DFT results

When calcium tantalum oxynitride [Pmc2<sub>1</sub>] is calculated with PBE+D3, the formation energy per atom is -2.5 eV atom⁻¹.

When HfTiGaC (hafnium titanium gallium carbide) [P-3m1] is calculated with DFT-PBEsol, the formation energy per atom is -0.8 eV atom⁻¹.

We ran DFT-r2SCAN on the Ta-Nb compound Ta<sub>4</sub>Nb<sub>5</sub> [P-3m1] and found that its formation energy per atom is 0.0 eV atom⁻¹.

When the Hf-Pd-Pb compound Hf<sub>3</sub>Pd<sub>2</sub>Pb<sub>3</sub> [P-62m] is calculated with PET-MAD-S 1.6 (machine-learned potential), the formation energy per atom is -0.3 eV atom⁻¹.

When Sr<sub>2</sub>PtCoSi<sub>2</sub> (strontium platinum cobalt silicide) [P-4m2] is calculated with r²SCAN+rVV10, the formation energy per atom is -0.6 eV atom⁻¹.

We ran r²SCAN+D3(BJ) on AgGaSeTe [R3m] (remark: doubtful: it includes the strain energy of another functional's geometry) and found that its formation energy per atom is 0.0 eV atom⁻¹.

We ran MACE-MPA-0 (machine-learned potential) on the Fe-Pd-Ni compound FePdNi [C2/m] and found that its formation energy per atom is 0.0 eV atom⁻¹.

We ran DFT-HSE06 on YTiNbO<sub>6</sub> (yttrium titanium niobium oxide) [P2<sub>1</sub>/c] and found that its formation energy per atom is -3.3 eV atom⁻¹.

When K<sub>2</sub>Bi<sub>2</sub>O<sub>5</sub> (potassium bismuth oxide) [P1] is calculated with WC, the formation energy per atom is -1.2 eV atom⁻¹.

When MnZrSe3 [P21/m] is calculated with r²SCAN+rVV10, the formation energy per atom is -1.3 eV atom⁻¹.

We ran r²SCAN+rVV10 on ZnInBrCl<sub>2</sub> [P2<sub>1</sub>/m] and found that its formation energy per atom is -1.1 eV atom⁻¹.

When Ag2PTeSe4 [P1] is calculated with r²SCAN+rVV10, the formation energy per atom is 0.0 eV atom⁻¹.

When LaPt<sub>3</sub>Ge (lanthanum platinum germanide) [Cmcm] is calculated with DFT-r2SCAN, the formation energy per atom is -1.0 eV atom⁻¹.

When Pd<sub>3</sub>AgTe (palladium silver telluride) [P2<sub>1</sub>/m] is calculated with DFT-r2SCAN, the formation energy per atom is -0.2 eV atom⁻¹.

We ran SevenNet-0 (machine-learned potential) on Y<sub>2</sub>HfInN (yttrium hafnium indium nitride) [P4/mmm] and found that its formation energy per atom is -1.0 eV atom⁻¹.

We ran DFT-r2SCAN on the Nb-V-Fe compound NbV<sub>2</sub>Fe<sub>3</sub> [P4/mmm] and found that its formation energy per atom is 0.0 eV atom⁻¹.